- LaNiRhGe2 (space group P4/nmm): r²SCAN elastic constant (C11) 224 GPa, elastic constant (C12) 78.1 GPa, elastic constant (C13) 95.1 GPa, elastic constant (C33) 193 GPa, elastic constant (C44) 82.6 GPa, elastic constant (C66) 67.0 GPa
- MgRh$_{6}$Ru (space group P4/mmm): r²SCAN elastic constant (C11) 379 GPa, elastic constant (C12) 174 GPa, elastic constant (C13) 168 GPa, elastic constant (C33) 357 GPa, elastic constant (C44) 156 GPa, elastic constant (C66) 181 GPa
- CuO$_{16}$P$_{4}$V$_{3}$ (space group Pm): r2SCAN+U elastic constant (C11) 120 GPa, elastic constant (C12) 2.8 GPa, elastic constant (C13) 49.0 GPa, elastic constant (C22) 157 GPa, elastic constant (C23) -8.1 GPa, elastic constant (C33) 154 GPa
- GePdTe$_{3}$ (space group C2/m): r2SCAN+rVV10 elastic constant (C11) 32.4 GPa, elastic constant (C12) 12.6 GPa, elastic constant (C13) 13.1 GPa, elastic constant (C22) 102 GPa, elastic constant (C23) 18.7 GPa, elastic constant (C33) 28.3 GPa
- Ni$_{2}$O$_{8}$Se$_{3}$ (space group C2/c): r2SCAN+U elastic constant (C46) -4.6 GPa
- LaNi$_{3}$Pt$_{2}$ (space group Cmmm): r²SCAN elastic constant (C44) 74.3 GPa, elastic constant (C55) 66.4 GPa, elastic constant (C66) 61.3 GPa
- Ag$_{2}$AlSc$_{4}$Zn (space group R$\bar{3}$m): r²SCAN elastic constant (C11) 150 GPa, elastic constant (C12) 62.9 GPa, elastic constant (C13) 43.7 GPa, elastic constant (C33) 168 GPa, elastic constant (C44) 31.6 GPa, elastic constant (C14) -20.9 GPa
- N$_{2}$OZr$_{2}$ (space group P1): r²SCAN elastic constant (C44) 103 GPa, elastic constant (C55) 98.7 GPa, elastic constant (C66) 96.1 GPa, elastic constant (C14) 2.8 GPa, elastic constant (C15) 1.2 GPa, elastic constant (C16) 1.4 GPa
- Sc6CS2 (space group P21/c): r²SCAN elastic constant (C11) 139 GPa, elastic constant (C12) 50.7 GPa, elastic constant (C13) 36.5 GPa, elastic constant (C22) 164 GPa, elastic constant (C23) 60.2 GPa, elastic constant (C33) 149 GPa
- C14H12F2MnO6 (space group P21/c): r2SCAN+rVV10 elastic constant (C11) 33.7 GPa, elastic constant (C12) 16.2 GPa, elastic constant (C13) 19.2 GPa, elastic constant (C22) 33.5 GPa, elastic constant (C23) 18.5 GPa, elastic constant (C33) 34.5 GPa
- (C$_{4}$H$_{4}$N$_{2}$)(C$_{2}$I$_{2}$F$_{4}$) (space group P$\bar{1}$): r2SCAN+rVV10 elastic constant (C24) -7.7 GPa, elastic constant (C25) -7.5 GPa, elastic constant (C26) 9.2 GPa, elastic constant (C34) -1.7 GPa, elastic constant (C35) -1.0 GPa, elastic constant (C36) 3.8 GPa
- SrCoO$_{3}$ (strontium cobaltite) (space group Cmc2$_{1}$): r2SCAN+U elastic constant (C44) 72.5 GPa, elastic constant (C55) 84.3 GPa, elastic constant (C66) 87.9 GPa